[r²SCAN] GaAu₇Ag₄ [P1̄]: nearest neighbours (Au–Ga) = 2.55 Å, nearest neighbours (Au–Au) = 2.80 Å, nearest neighbours (Ag–Au) = 2.81 Å
[an optimally tuned hybrid with spin-orbit coupling] MgSbF5 [C2/c]: computed band gap = 8.21 eV
[BEEF-vdW] Ni₃Ti₃Ge₂Si [P6̄2m], (101̄0) surface, film thickness 16.0 Å (remark: doubtful: it includes the strain energy of another functional's geometry): surface energy = 2.20 J/m²
[r²SCAN] WPtSrO₆ [P312], 600 K: lattice thermal conductivity (a) = 2.9 W/(m K), lattice thermal conductivity (b) = 2.9 W/(m K), lattice thermal conductivity (c) = 1.5 W/(m K)
[r2SCAN+rVV10] InNaRbI₆ [P1]: formation energy = -0.97 eV per atom
[r2SCAN+rVV10] body-centered cubic Li (110)/orthorhombic Pd₃B (010), lattice match 3: work of separation = 2.79 J/m², shortest distance across = 2.41 Å, contact potential = -1.06 eV
[mBEEF] hcp Au [P63/mmc]: computed band gap = 0.00 eV; vs expt.: Au (phase not stated): band gap 0 eV (a metal, no gap)
[r2SCAN with independent particles and HSE06's gap, where absorption reaches 1 per μm] Ce3Ga3Ge2O10S3 [P-62c], on the HSE06 structure: computed optical gap = 3.35 eV
[GGA-PBEsol] ordered Sc₀.₅In₀.₅N [R3m], -0.75% axial strain in the [0001] direction (remark: without LO-TO splitting): highest zone-center phonon = 591 cm⁻¹
[DD-r2SCANH with spin-orbit coupling] BeZnS₂ [P4̄m2]: computed band gap = 4.63 eV
[r²SCAN] La2PdPt4Sb3 [P-4m2]: unscreened plasma energy of free electrons = 3.47 eV, least unscreened plasma energy over polarisations = 1.88 eV, lowest plasmon = 13.28 eV, sunlight absorbed by an opaque piece = 49 %, daylight through a 10 nm film = 28 %, width of hyperbolic range = 0.00 eV
[r²SCAN] InRu₅Sc₂Si₂ [P4/mbm]: formation energy = -0.63 eV per atom
[r2SCAN+rVV10] YSb₄Te₇ [P3̄m1]: wavelength (dip in reflectance) = 480 nm, reflectance (dip in reflectance) = 57 %
[HSE] K₂RbFrCl₄ [P2/m], at the lattice parameters of CsRbK₂Cl₄: computed smallest direct gap = 5.999 eV, median energy of the optical transitions = 11.93 eV
[r²SCAN] ZnCu [Pnma]: quadrupole coupling size (Zn) = 1.97 MHz, highest NQR line (Zn) = 0.585 MHz
[PET-OMAD-S (machine-learned potential)] InAuCa [Pnma]: formation energy = -0.69 eV per atom
[r²SCAN] Mg2Pt3Si2 [R3m]: states at the Fermi level per eV per atom of its element (Pt 5d) = 0.50, states at the Fermi level per eV per atom of its element (Si 3p) = 0.60
[r²SCAN] ZnCu₂GeSeSTe₂ [Cm]: formation energy = -0.33 eV per atom
[r²SCAN] barium aluminate (BaAl₂O₄) [P6₃22], (0001) plane strained biaxially by +1.2% (remark: doubtful): hole mass (harmonic mean over directions) = 2.857 m_e
[B3LYP] MgCaSe₂ [P4/mmm], (100) plane strained biaxially by -1.5%: computed smallest direct gap = 2.672 eV
[r²SCAN] Ba2NiIr3Sn4 [P-4m2]: permittivity at 633 nm (ε1) = -4.2, permittivity at 633 nm (ε2) = 16
[r²SCAN] InAu₅Sc₆ [Immm] (remark: metallic, and in good metals electrons carry most of the heat): bulk over shear modulus = 2.91, longitudinal sound speed = 4.05 km/s, transverse sound speed = 1.97 km/s, mean sound speed = 2.21 km/s, Debye temperature = 243 K, minimum lattice thermal conductivity = 0.61 W/(m K)
[r2SCAN+rVV10] (NH4)2OsBr6 [I4/mmm]: distance to the next valence band of its spin = 0.43 eV
[r²SCAN] ZnCd₂MgO₄ [Imma]: lattice thermal conductivity in its best direction at 300 K by the Boltzmann equation in r2SCAN = 5.31 W/(m K)
[GGA-PBEsol] Lu5Se4S [I4/mmm], -1% biaxial strain in the (001) plane: density of states within about 0.2 eV of the Fermi level = 0.369 states/eV per atom, mean in-plane stress, positive in tension = -2.151 GPa
[GGA-PBEsol] LaBiO3 [Pnma], (100) surface, 6.5 Å film: computed smallest direct gap = 2.613 eV
[HSE] BiPd₃Ca₂ [R3̄m], point defect Sr_Ca, 25% Sr substitution: density of states within about 0.4 eV of the Fermi level = 0.395 states/eV per atom
[GGA-PBEsol] platinum (Pt) [P6₃/mmc]: computed band gap = 0.00 eV; vs expt.: Pt (phase not stated): band gap 0 eV (a metal, no gap)
[r²SCAN] Hf3Rh2Ir [P-3m1]: absorption of a small sphere in water (400 to 700 nm) = 21 μm²/μm³, absorption of a small sphere in water (700 to 1350 nm) = 5.4 μm²/μm³
[GGA-PBEsol] AlMn₄C₂As [P6̄m2], point defect P_As, 1-in-4 replacement: density of states within about 0.4 eV of the Fermi level = 0.641 states/eV per atom, spin polarisation near the Fermi level = -11.92 %, net spin moment of the cell = 25.3 μB, largest spin moment on one atom = 1.687 μB
[HSE] BiLuBa₂O₆ [R3̄]: computed band gap = 3.38 eV
[r2SCAN+rVV10 with dielectric-dependent hybrid r2SCAN band edges] cubic BP (111)B/cubic GaN (111)A, lattice match 3 (remark: not checked against measurements): valence offset (film less substrate) = 2.03 eV, conduction offset (film less substrate) = 0.54 eV